DFT results

Sc4CuAl [Cm] was studied in r2SCAN, where its energy of formation equals -0.21 eV/atom.

Al replacing Ga (Al_Ga) in GaPtTa [F-43m] (optimal growth conditions for forming the defect) was studied in r²SCAN with HSE06 band edges, where its formation energy with Fermi level in mid gap equals 0.07 eV.

Within r²SCAN+rVV10 with HSE06 band edges, P4/mmm NbIr(100) on P4/nmm BiOF(001) (remark: this method failed a lab check: a barrier's change between two metals on one substrate) is found to have a hole barrier of 1.92 eV.

α-NbO2 was studied in r²SCAN with spin–orbit coupling (remark: The undoped crystal's own electrons and holes change the coefficient by 10 μV/K or more up to 10¹⁹ per cm³ at 600 K and up to 10²⁰ at 900 K, and the second set's often at heavier doping and lower temperature too. Those values, of which some even have their sign reversed, hang on the gap, and on giving electrons and holes the same relaxation time. r2SCAN usually makes a gap too narrow. HSE06 gives these bands a gap of 1.49 eV; The holes are so heavy that they may hop rather than move in bands, which the calculation assumes), where its undoped conductivity over relaxation time (a, 600 K) equals 0.015 ×10¹⁸ per Ω m s, its undoped conductivity over relaxation time (a, 900 K) equals 0.23 ×10¹⁸ per Ω m s, its undoped conductivity over relaxation time (c, 600 K) equals 0.015 ×10¹⁸ per Ω m s and its undoped conductivity over relaxation time (c, 900 K) equals 0.22 ×10¹⁸ per Ω m s.

Within r²SCAN+rVV10 with HSE06 band edges, O replacing Br (O_Br) in Br6K2Se [P4/mnc] (atomic position 4e: 0, 0, 0.24) is found to have a transition level above valence band (0/-1) of 1.17 eV and a transition level below conduction band (0/-1) of 1.30 eV.

Within r2SCAN, InTi2Zr2 [I4/mmm] is found to have a mean Bader charge (Zr) of 0.29 e and a mean Bader charge (In) of -0.82 e.

Within r2SCAN, CaN2Rh2Sr [P-4m2] is found to have an interband ε2 (3 eV) of 8.9 and an interband ε2 (5 eV) of 3.3.

HgZnSe2 [Pna21] (at 300 K) was studied in r²SCAN+rVV10, where its lattice thermal conductivity equals 0.76 W/(m K), its isotopically pure lattice thermal conductivity equals 0.77 W/(m K), its lattice thermal conductivity in 100 nm grains equals 0.59 W/(m K), its lattice thermal diffusivity equals 0.49 mm²/s, its isochoric heat capacity equals 1.56 MJ/(m³ K) and its heat capacity weighted anharmonic linewidth percent of frequency equals 5.3.

AgAu4 [I4/m] was studied in r2SCAN, where its resistivity times mean free path along worst axis equals 10.4 ×10⁻¹⁶ Ω m².

Within r²SCAN with HSE06 band edges, F on Se's site in Cu2MgSiSe4 [Pmn21] (site 4b at 0.23 0.84 0.87, in the growth that favours it most) is found to have a formation energy with Fermi level at valence band top (charge +1) of 1.36 eV and a formation energy with Fermi level at valence band top (charge -1) of 3.81 eV.

SnTa3S6 [P63/mcm] was studied in HSE06 with spin–orbit coupling, where its undoped Seebeck coefficient (300 K) equals 10 μV/K, its undoped Seebeck coefficient (600 K) equals 19 μV/K and its undoped Seebeck coefficient (900 K) equals 28 μV/K.

S2Se [P1] was studied in r²SCAN with spin–orbit coupling, where its undoped Seebeck coefficient (best conducting, 900 K) equals -653 μV/K, its undoped Seebeck coefficient (second, 900 K) equals 186 μV/K and its undoped Seebeck coefficient (third, 900 K) equals 49 μV/K.